Simulation summary

[DFT-r2SCAN] Ba3Sr3NbO8 (R-3m): bulk modulus = 77 GPa
[DFT-r2SCAN] CoMoN2 (P6_3/mmc): bulk modulus = 277 GPa